Calculations on GaFe$_2$Ge [#225] with DFT-PBEsol yield a volume of the unit cell of 183.8 Å³, a number of formula units Z of 4 and a volume per atom of 11.49 Å³.

With PET-OMAD-S (machine-learned potential), we obtain for Cd$_2$TeS [#8] a unit cell volume (16 atoms) of 467.0 Å³.

Calculations on HgZnPd$_4$Ca$_4$ [#12] with SOGGA yield a unit cell volume of 424.4 Å³ and a number of atoms in the cell of 20.

With CHGNet 0.3.0 (machine-learned potential), we obtain for Nb$_2$SrBa$_3$O$_9$ [#194] a unit cell volume of 518.5 Å³ and a number of formula units Z of 2.

Calculations on MoWSe$_4$ [#187] with optB88-vdW yield a cell volume V (6 atoms) of 128.3 Å³ and a volume per atom of 21.38 Å³.

With SevenNet-l3i5 (machine-learned potential), we obtain for ZnBaGe [#129] a volume of the conventional unit cell (6 atoms) of 166.9 Å³ and a volume per atom of 27.81 Å³.

Calculations on GaY$_2$Lu$_2$N$_5$ [#166] with DFT-PBEsol yield a volume of the conventional unit cell (hexagonal axes) of 384.4 Å³ and a number of formula units Z of 3.

With DFT-PBEsol, we obtain for rocksalt NaBr [#225] a cell volume of 208.2 Å³ and a number of formula units Z of 4.

With DFT (r2SCAN), we obtain for Sn$_3$Ir$_2$La$_9$ [#164] a cell volume (14 atoms) of 465.0 Å³.

With DFT (r2SCAN), we obtain for PbCdCa [#189] a volume of the unit cell (Z = 3) of 249.8 Å³.

Calculations on Pb$_2$Ba$_3$O$_3$ [#129] with r²SCAN+rVV10 yield a volume of the conventional unit cell of 1122 Å³, a number of formula units Z of 6 and a volume per atom of 23.37 Å³.

With PET-OMat-S+D3(BJ) (machine-learned potential), we obtain for 3R-MoS2 [R3m] a cell volume V (hexagonal axes, Z = 3) of 157.1 Å³.

With DFT (r2SCAN), we obtain for NbV2Al [Fm-3m] a unit cell volume of 247.8 Å³ and a number of atoms in the cell of 16.

With r²SCAN+U+rVV10, we obtain for Cs2PbCrCl6 [I4/mmm] a volume of the unit cell of 603.8 Å³ and a number of atoms in the cell of 20.

Calculations on L12 AuAg$_3$ [#221] with MACE-MPA-0 (machine-learned potential) yield a unit-cell volume (4 atoms) of 71.85 Å³.

With DFT (r2SCAN), we obtain for Na4ScAs [P4/nmm, tetragonal] a unit cell volume (Z = 2) of 391.1 Å³ and a volume per atom of 32.59 Å³.

With SevenNet-0+D3(BJ) (machine-learned potential), we obtain for HfGeZrTiO8 [I-4] a volume of the unit cell of 254.9 Å³ and a number of atoms in the cell of 24.

Calculations on BiIn$_5$Se [#1] with r²SCAN+rVV10 yield a unit cell volume (63 atoms) of 1806 Å³ and a volume per atom of 28.67 Å³.

With DFT-PBEsol, we obtain for NiPd$_3$Ge$_2$Si$_2$ [#6] a conventional cell volume of 116.3 Å³, a number of atoms in the cell of 8 and a volume per atom of 14.54 Å³.

With optB88-vdW, we obtain for CaTl2As2 [P63/mmc] a unit-cell volume of 298.3 Å³, a number of atoms in the cell of 10 and a volume per atom of 29.83 Å³.

With r²SCAN+U, we obtain for RuCoBi$_2$O$_8$ [#65] a volume of the unit cell of 295.2 Å³ and a number of formula units Z of 2.

Calculations on SnK$_4$GeSe$_2$Te$_2$ [#6] with PET-MAD-S 1.6 (machine-learned potential) yield a unit cell volume of 377.7 Å³, a number of atoms in the cell of 10 and a volume per atom of 37.77 Å³.

With MACE-MPA-0 (machine-learned potential), we obtain for SnSc$_2$MgO [#123] a cell volume of 98.18 Å³ and a number of atoms in the cell of 5.

Calculations on Ti3Fe [Immm] with PET-OMat-S (machine-learned potential) yield a cell volume V of 119.7 Å³ and a number of formula units Z of 2.

Calculations on AuPt [#221] with hybrid DFT (HSE06) yield a conventional cell volume (2 atoms) of 32.66 Å³ and a volume per atom of 16.33 Å³.

Calculations on Al4Zr3Ta3N12 [R-3m] with DFT (r2SCAN) yield a cell volume (hexagonal axes) of 743.2 Å³ and a number of atoms in the cell of 66.

Calculations on Sn$_2$WNb$_3$ [#38] with PET-OMat-S (machine-learned potential) yield a cell volume V (12 atoms) of 227.3 Å³.

With GFN1-xTB (tight binding), we obtain for Ti$_2$WSe$_6$ [#12] (remark: doubtful: it relaxed to a cell whose proportions differ from the given one's by over 8%) a conventional cell volume (18 atoms) of 336.9 Å³.

With DFT (r2SCAN), we obtain for AlCu [#63] a volume of the unit cell of 106.3 Å³ and a number of formula units Z of 4.

With r²SCAN+rVV10, we obtain for Zr$_2$ScTe$_2$ [#139] a conventional cell volume (Z = 2) of 256.6 Å³.

With DFT (r2SCAN), we obtain for Ga$_2$Mn$_2$Zr [#139] a cell volume (10 atoms) of 169.6 Å³ and a volume per atom of 16.96 Å³.

With DFT (r2SCAN), we obtain for ScCu4Zn8 [I4/mmm] a volume of the unit cell of 359.1 Å³, a number of atoms in the cell of 26 and a volume per atom of 13.81 Å³.